Computed values

r2SCAN meta-GGA run on Th3Sc (space group Pm-3m, cubic) finished: volume of the conventional unit cell (Z = 1) = 122.8 Å³
r2SCAN+rVV10 run on W2CrS4Se2 (space group P3m1, trigonal) finished: volume of the conventional unit cell = 170.2 Å³, number of atoms in the cell = 9
DFT (PBEsol) run on LiFePO4 (space group Pnma) finished: volume of the conventional unit cell = 285.0 Å³, number of formula units Z = 4
DFT (PBE) run on Li2YGa (space group Pmma) finished: volume of the conventional unit cell = 347.5 Å³, number of formula units Z = 4, volume per atom = 21.72 Å³
r2SCAN meta-GGA run on Ti2VC3 (space group P-3m1, trigonal) finished: volume of the conventional unit cell = 58.14 Å³, number of atoms in the cell = 6
DFT (PBE) run on Al2PAs (space group R3m) finished: volume of the conventional unit cell (hexagonal axes) = 266.5 Å³, number of formula units Z = 3, volume per atom = 22.21 Å³
r2SCAN meta-GGA run on Ba2SrGa2 (space group P-3m1) finished: volume of the conventional unit cell (5 atoms) = 192.5 Å³
DFT (PBE) run on hcp Al finished: volume of the conventional unit cell = 33.06 Å³, number of atoms in the cell = 2